Simulation summary

| Formula | Space group | Theory | Result |
|---|---|---|---|
| Hf$_4$CN$_3$ | #221 | r2SCAN meta-GGA | unit cell volume (8 atoms) 94.40 Å³ |
| H2SeO4 | P212121 | rev-vdW-DF2 | unit cell volume (Z = 4) 316.0 Å³; volume per atom 11.29 Å³ |
| CoRh$_2$IrAl$_4$ intermetallic | #166 | r2SCAN meta-GGA | unit cell volume (hexagonal axes) 310.6 Å³; number of atoms in the cell 24; volume per atom 12.94 Å³ |
| strontium lanthanum silicide (SrLaSi$_2$) | #26 | SOGGA | unit cell volume 201.9 Å³; number of formula units Z 2 |
| calcium zinc silicide (CaZn$_2$Si$_2$) | #44 | SevenNet-0 (machine-learned potential) | unit cell volume 184.5 Å³; number of atoms in the cell 10; volume per atom 18.45 Å³ |
| ordered Mg$_{0.5}$Zn$_{0.5}$GeO$_3$ | #8 | GGA-PBEsol | unit cell volume (20 atoms) 219.8 Å³; volume per atom 10.99 Å³ |
| ZrGeO$_4$ | #65 | r2SCAN+D3(BJ)-ATM | unit cell volume (Z = 2) 132.8 Å³; volume per atom 11.06 Å³ |
| LiRaTeF | P4/nmm | HSE06 hybrid DFT | unit cell volume 209.4 Å³; number of formula units Z 2 |
| Ag$_2$HgGeS$_3$Te | #8 | r2SCAN+D3(BJ) | unit cell volume (Z = 2) 390.6 Å³; volume per atom 24.41 Å³ |
| Cu15Ta3Nb2S20 | P-42m | r2SCAN meta-GGA | unit cell volume 827.2 Å³; number of atoms in the cell 40 |
| ordered Cd$_{0.5}$Zn$_{0.5}$S | #115 | DFT-LDA | unit cell volume 167.9 Å³; number of atoms in the cell 8 |
| indium aluminum nitride (InAl$_2$N$_3$) | #8 | PET-OMat-S (machine-learned potential) | unit cell volume 294.7 Å³; number of atoms in the cell 24; volume per atom 12.28 Å³ |